Calculated properties

CsSbTe4 (space group P21/c) by r²SCAN+rVV10 -> calculated band gap 0.22 eV
PS<sub>2</sub>ScSe<sub>2</sub> (space group #2) by DFT-HSE06 -> calculated band gap 2.25 eV
AlO<sub>4</sub>Sb (space group #63) by GW (G₀W₀@HSE06) -> calculated band gap 4.22 eV
Cu<sub>2</sub>InO<sub>6</sub>Ru (space group #2) by DFT-HSE06 -> calculated band gap 1.86 eV
Al<sub>2</sub>CuNi<sub>5</sub> (space group #139) by DFT-HSE06 -> calculated band gap 0.00 eV
HgMgP<sub>4</sub>Si<sub>2</sub> (space group #82) by DFT-HSE06 -> calculated band gap 2.19 eV
Ga<sub>2</sub>PdSc<sub>2</sub> (space group #127) by DFT-HSE06 -> calculated band gap 0.00 eV
YSe2 (space group P4/nmm) by PBEsol+SOC -> calculated band gap 0.00 eV
CrRh (space group #51), applied [010]–[001] shear of +3.6% by OFR2 -> calculated band gap 0.00 eV
Mg<sub>3</sub>P<sub>2</sub> (space group #224) by DD-RSH-CAM -> calculated band gap 1.98 eV; vs lab value: Mg3P2 (Ia-3): band gap = 1.6 eV (approximate value)
SnC2N2O2 (space group P-1) by HISS -> calculated band gap 4.55 eV
Rh (space group #63) by DFT-PBEsol -> calculated band gap 0.00 eV; vs lab value: Rh (phase not stated): band gap = 0 eV (a metal, no gap)
CoFe<sub>5</sub>Rh<sub>2</sub> (space group #131) by DFT-HSE06 -> calculated band gap 0.00 eV
CoGe<sub>8</sub>Pd<sub>2</sub> (space group #2) by DFT-HSE06 -> calculated band gap 0.00 eV
C6H24Ba2N2NiO24 (space group P-1) by r²SCAN+U+rVV10 -> calculated band gap 3.57 eV
Cu2PdF8 (space group C2/m) by DFT-HSE06 -> calculated band gap 2.96 eV